First-principles data

* tetragonal Ag3Sn4 (No. 139): r²SCAN unit-cell volume (Z = 2) 321.9 Å³, volume per atom 23.00 Å³
* rhombohedral Hf2BTe (No. 166): r²SCAN unit-cell volume (hexagonal axes, Z = 3) 226.9 Å³
* cubic Nb3Sb (No. 223): r²SCAN conventional cell volume 147.3 Å³, number of formula units Z 2
* tetragonal Ge5Si (No. 119): PBE volume of the conventional unit cell 280.1 Å³, number of formula units Z 2
* Mg2Pt4AlSi3 (P-4m2): r²SCAN unit cell volume (10 atoms) 163.9 Å³
* La2Si2O7 (P21/c): r²SCAN cell volume V 319.4 Å³, number of formula units Z 2
* tetragonal Nb3Si2 (No. 127): r2SCAN+rVV10 unit cell volume (10 atoms) 157.8 Å³
* TlInS2-III: PBEsol volume of the unit cell 185.6 Å³, number of formula units Z 2, volume per atom 23.20 Å³
* Ti2GaC MAX phase (No. 194): PBEsol conventional cell volume (8 atoms) 106.7 Å³
* willemite-II Si3N4 (No. 220): non-SCC DFTB (tight binding) unit cell volume 266.3 Å³, number of formula units Z 4, volume per atom 9.512 Å³
* rhombohedral Ta2GaC (No. 160): HSE06 cell volume V (hexagonal axes) 169.4 Å³, number of formula units Z 3
* tetragonal IrAl3 (No. 136): r²SCAN volume of the conventional unit cell (Z = 4) 274.1 Å³, volume per atom 17.13 Å³
* monoclinic Ni4(PO4)3 (No. 14): r2SCAN+U conventional cell volume 814.7 Å³, number of atoms in the cell 76
* tetragonal AuZn2Ga (No. 123): PET-OMAD-S (machine-learned potential) unit cell volume (Z = 1) 62.17 Å³
* tetragonal Sc3LiAl2 (No. 123): SevenNet-l3i5 (machine-learned potential) cell volume V 119.4 Å³, number of formula units Z 1
* rhombohedral TlYS2 (No. 166): PBEsol unit cell volume (hexagonal axes, 12 atoms) 300.0 Å³
* triclinic C2H7ClN4O4S (No. 2): MACE-MPA-0+D3(BJ) (machine-learned potential) cell volume (38 atoms) 433.9 Å³
* YNiSiN (P4/nmm): LDA unit cell volume 104.1 Å³, number of atoms in the cell 8, volume per atom 13.01 Å³
* orthorhombic Ag3Cu5 (No. 65): EAM (force field) volume of the unit cell 228.6 Å³, number of atoms in the cell 16, volume per atom 14.29 Å³
* tetragonal ZnInAlSe4 (No. 82): r²SCAN conventional cell volume 364.1 Å³, number of formula units Z 2, volume per atom 26.01 Å³
* monoclinic Al4GaP3As2 (No. 8): r²SCAN volume of the unit cell 428.3 Å³, number of formula units Z 2
* trigonal HfZr3CN3 (No. 156): r²SCAN conventional cell volume (Z = 1) 97.67 Å³
* orthorhombic SrTiO3 (No. 74): r²SCAN unit cell volume 239.5 Å³, number of formula units Z 4
* tetragonal Zr4CoIrPt2Cu4Al4 (No. 121): SevenNet-0 (machine-learned potential) unit cell volume 500.0 Å³, number of formula units Z 2